Computed values

According to r2SCAN, Ca2RhPdZn (space group Imm2) has a ratio of absorption cross-section to particle volume for a small sphere suspended in water at wavelengths of 400 to 700 nm of 21 μm²/μm³ and a ratio of absorption cross-section to particle volume for a small sphere suspended in water at wavelengths of 700 to 1350 nm of 7.8 μm²/μm³.
According to r2SCAN, GdIr2Ga2 (space group I4/mmm) (+1% uniaxial strain along [001]) has a density of states N(E) averaged over approximately EF ± 0.2 eV of 0.461 states/eV per atom, a spin polarization around the Fermi energy of -11.39 %, a largest atomic spin magnetic moment of 7.156 μB, an E_strain of 0.860 meV/atom and a uniaxial tensile stress (negative in compression) of 1.472 GPa.
According to PET-OMat-S (machine-learned potential), the neutral Sb vacancy (VSb) (site 3 of 5) in In₇PAsSb₅ (space group P1) (pure-element reservoirs, 28-atom supercell) has a defect formation enthalpy ΔHf of 1.86 eV.
According to r2SCAN, ZrNb6Sn6 (space group P6/mmm) has a B0 of 119 GPa.
According to r2SCAN shifted to the HSE06 gap, KV2IO8 (space group C2/m) has a long-wavelength refractive index of 2.15, an electronic part of the relative permittivity (εel) of 4.64, an index of refraction at 589 nm of 2.32, an optical birefringence (λ → ∞) of 0.118, a refractive-index anisotropy at 589 nm of 0.216 and a direct absorption edge (α = 1 μm⁻¹) of 2.96 eV.
According to r2SCAN, DyFe2Si2 (space group I4/mmm) has a Vzz(Fe) of -0.98 ×10²¹ V/m², a (Vxx − Vyy)/Vzz at the Fe site of 0.00, a Vzz(Si) of 1.45 ×10²¹ V/m² and a (Vxx − Vyy)/Vzz at the Si site of 0.00.
According to PBEsol, AuNi₂InSn₄ (space group P3̄m1) (+1% (112̄0) biaxial strain) has a cell volume per atom of 20.5 Å3/atom.
According to r2SCAN+rVV10 with HSE06 band edges, vanadium substituting for Ti in RbTi₂Br₉ (space group P2/c) has a 0–0 transition energy for hole capture starting from charge state -1 of 1.75 eV, a reorganisation energy λ for hole capture by a centre of charge -1 of 0.39 eV, a mean phonon energy of the q → q + 1 hole-capture transition with q = -1 of 26 meV, a lower bound on the Huang–Rhys factor S for hole capture in charge state -1 of 14.9, a classical activation energy for non-radiative capture of a hole by the defect with charge -1 of 1.16 eV and a luminescence band maximum for radiative capture of a hole by the defect with charge -1 of 1.35 eV.
According to r2SCAN, gallium orthovanadate (GaVO₄) (space group Pnc2) has a n (E ∥ a) of 2.524, a refractive index for light polarized along the b axis of 2.620 and an index of refraction for c-polarized light of 2.335.
According to r2SCAN, Ca₂Rh₂Al (space group Immm) has an electronic DOS at the Fermi energy of 0.42 per eV per atom.
At the r2SCAN level, NaRu2(P2O7)2 (space group P-1) shows a calculated band gap Eg of 0.00 eV.
According to r2SCAN, ErRhIn (space group P-62m) has a B0 of 111 GPa.